Computed values

Compound	Space group	System	Functional	Remark	Result	measured
TaW2CN2	C2	at 5 GPa	DFT-PBEsol	-	electronic DOS in a window of about ±0.2 eV centered on the Fermi energy 0.305 states/eV per atom	-
TiNi2Si3	I4/mmm, no. 139	(101) facet, 11.0 Å thick layer	DFT-HSE06	-	electronic DOS in a window of about ±0.2 eV centered on the Fermi energy 0.277 states/eV per atom	-
AgZn4Al2	C2/m, no. 12	-	DFT (LDA)	doubtful	electronic DOS in a window of about ±0.2 eV centered on the Fermi energy 0.335 states/eV per atom	-
La2Ni2Ga	C2/c	(010) surface, 5.5 Å film	EV93	-	electronic DOS in a window of about ±0.2 eV centered on the Fermi energy 0.809 states/eV per atom	-
Ca2In	Cmc21, no. 36	-	DFT-PBEsol	doubtful	electronic DOS in a window of about ±0.2 eV centered on the Fermi energy 0.547 states/eV per atom	-
L12 TaIr3	Pm-3m, no. 221	at p = 4 GPa	DFT-r2SCAN	-	electronic DOS in a window of about ±0.2 eV centered on the Fermi energy 0.305 states/eV per atom; mean magnitude of the group velocity on the Fermi surface 6.787 10⁵ m/s	-
Hf3SnH	Pm-3m, no. 221	-	DFT-PBEsol	-	electronic DOS in a window of about ±0.2 eV centered on the Fermi energy 0.918 states/eV per atom; Hill-averaged shear modulus GH 32.70 GPa; isotropic Young's modulus in the Voigt–Reuss–Hill (VRH) scheme 90.43 GPa; stiffness matrix element C11 136.3 GPa; stiffness matrix element C12 124.7 GPa; stiffness matrix element C44 83.38 GPa	-
ordered Si0.5Ge0.25Sn0.25	P3m1, no. 156	-	OFR2	-	electronic DOS in a window of about ±0.2 eV centered on the Fermi energy 0.094 states/eV per atom	-
MnPd7	Cmmm	-	optPBE-vdW	-	electronic DOS in a window of about ±0.2 eV centered on the Fermi energy 1.502 states/eV per atom; spin polarization around the Fermi energy 7.56 %; maximum spin magnetic moment on a single atom 3.817 μ_B	-
PdPtAgGa	I4/mmm, no. 139	-	N12	-	electronic DOS in a window of about ±0.2 eV centered on the Fermi energy 0.277 states/eV per atom	-
AuAsTe	-	(010)-oriented film, around 8 Å in thickness, indices relative to the ordered structure's axes	rVV10	-	electronic DOS in a window of about ±0.2 eV centered on the Fermi energy 0.359 states/eV per atom	-
Pd	Fm-3m, no. 225	-1.6% isotropic strain within the (110) plane	mBEEF	-	electronic DOS in a window of about ±0.2 eV centered on the Fermi energy 1.942 states/eV per atom; mean magnitude of the group velocity on the Fermi surface 3.179 10⁵ m/s; unscreened plasma energy averaged over polarisation directions 7.657 eV; orientation-averaged ρλ product 4.284 10⁻¹⁶ Ω m²; E(ε) − E(0) 3.759 meV atom⁻¹; average in-plane stress (tensile positive) -2.918 GPa	unstrained Pd (Fm-3m): plasma energy 6.5 eV (crystalline, Drude fit)
VMnRu2	P4/mmm, no. 123	-	r²SCAN-L	-	electronic DOS in a window of about ±0.2 eV centered on the Fermi energy 0.601 states/eV per atom; mean magnitude of the group velocity on the Fermi surface 3.583 10⁵ m/s; spin polarization around the Fermi energy 34.71 %; maximum spin magnetic moment on a single atom 3.320 μ_B	-
Sc3Ru2IrAl3	P-62m, no. 189	(10-10) facet, 17.6 Å thick layer	DFT-HSE06	-	electronic DOS in a window of about ±0.2 eV centered on the Fermi energy 0.427 states/eV per atom	-
ordered Ti0.5Hf0.5Ir	P4/mmm, no. 123	-	MS1	-	electronic DOS in a window of about ±0.2 eV centered on the Fermi energy 0.585 states/eV per atom; mean magnitude of the group velocity on the Fermi surface 3.958 10⁵ m/s	-
LaAgCu	-	(110)-oriented film, approximately 8 Å thick, indexed in the ordered unit cell, with Sc on the outermost La sites	DFT-PBEsol	-	electronic DOS in a window of about ±0.2 eV centered on the Fermi energy 0.808 states/eV per atom	-
Hf5BN4	I4/m	at 1.5 GPa	vdW-DF3-opt1	-	electronic DOS in a window of about ±0.2 eV centered on the Fermi energy 0.254 states/eV per atom	-
LuCrRh6	P4/mmm, no. 123	-	WC	-	electronic DOS in a window of about ±0.2 eV centered on the Fermi energy 0.847 states/eV per atom	-
HfZrCoAs	-	(100) film, about 10 Å thick (on the ordered crystal's own axes), with Bi for the outermost As	DFT-HSE06	-	electronic DOS in a window of about ±0.2 eV centered on the Fermi energy 0.506 states/eV per atom	-
ZrTaC	R3m, no. 160	-	DFT-HSE06	-	electronic DOS in a window of about ±0.2 eV centered on the Fermi energy 0.502 states/eV per atom; mean magnitude of the group velocity on the Fermi surface 5.163 10⁵ m/s; Hill-averaged shear modulus GH 47.11 GPa; isotropic Young's modulus in the Voigt–Reuss–Hill (VRH) scheme 130.3 GPa; stiffness matrix element C11 348.3 GPa; stiffness matrix element C12 115.3 GPa	-
Zr4NbC4	I4/m, no. 87	-	vdW-DF-C09	-	electronic DOS in a window of about ±0.2 eV centered on the Fermi energy 0.473 states/eV per atom	-
L12 Pt3Ag	-	+0.8% strain applied along the [001] axis	DFT-PBEsol	doubtful	electronic DOS in a window of about ±0.2 eV centered on the Fermi energy 0.916 states/eV per atom	-
ordered InP0.5As0.5	P-6m2, no. 187	(11-20) facet, 9.7 Å thick layer	PBEsol+D3(BJ)	doubtful	electronic DOS in a window of about ±0.2 eV centered on the Fermi energy 0.417 states/eV per atom	-
HfTiV2N4	Pmm2	+0.8% uniaxial strain along [001]	DFT-r2SCAN	-	electronic DOS in a window of about ±0.2 eV centered on the Fermi energy 0.591 states/eV per atom; E(ε) − E(0) 0.794 meV atom⁻¹; uniaxial stress σ (positive in tension) 3.259 GPa	-
L12-ordered CoPt3	-	-	DFT (LDA)	-	electronic DOS in a window of about ±0.2 eV centered on the Fermi energy 1.359 states/eV per atom; mean magnitude of the group velocity on the Fermi surface 3.306 10⁵ m/s; spin polarization around the Fermi energy -37.84 %; maximum spin magnetic moment on a single atom 1.725 μ_B	ordered moment 1.64 μB (L1_2 ordered, for Co, bulk, chemically ordered, polarized neutron scattering)
Ni5LiP	P4/mmm, no. 123	-	DFT-PBEsol	-	electronic DOS in a window of about ±0.2 eV centered on the Fermi energy 1.079 states/eV per atom; spin polarization around the Fermi energy -21.55 %; maximum spin magnetic moment on a single atom 0.162 μ_B	-
Cu2MoBr6	R-3, no. 148	-	r²SCAN+D3(BJ)	-	electronic DOS in a window of about ±0.2 eV centered on the Fermi energy 0.567 states/eV per atom; spin polarization around the Fermi energy 98.62 %; maximum spin magnetic moment on a single atom 1.986 μ_B	-
ZrNbAlC	P63mc, no. 186	-	r²SCAN-L	-	electronic DOS in a window of about ±0.2 eV centered on the Fermi energy 0.342 states/eV per atom	-
Mg2Pd	P-3m1, no. 164	-	MS1	-	electronic DOS in a window of about ±0.2 eV centered on the Fermi energy 0.352 states/eV per atom	-
L12 PtNi3	Pm-3m, no. 221	+1% isotropic strain within the (110) plane	AM05	-	electronic DOS in a window of about ±0.2 eV centered on the Fermi energy 1.717 states/eV per atom; mean magnitude of the group velocity on the Fermi surface 2.458 10⁵ m/s; spin polarization around the Fermi energy -63.90 %; maximum spin magnetic moment on a single atom 0.664 μ_B	-
Cr2Co3Ir3	Fmmm, no. 69	+0.75% strain applied along the [100] axis	DFT-PBEsol	doubtful	electronic DOS in a window of about ±0.2 eV centered on the Fermi energy 0.995 states/eV per atom; spin polarization around the Fermi energy 24.35 %; maximum spin magnetic moment on a single atom 1.496 μ_B; E(ε) − E(0) 0.789 meV atom⁻¹; uniaxial stress σ (positive in tension) 2.559 GPa	-
V3Co4Zn	R-3m, no. 166	in the Ti3Co4Zn lattice	BEEF-vdW	-	electronic DOS in a window of about ±0.2 eV centered on the Fermi energy 0.789 states/eV per atom; spin polarization around the Fermi energy 91.02 %; maximum spin magnetic moment on a single atom 1.242 μ_B	-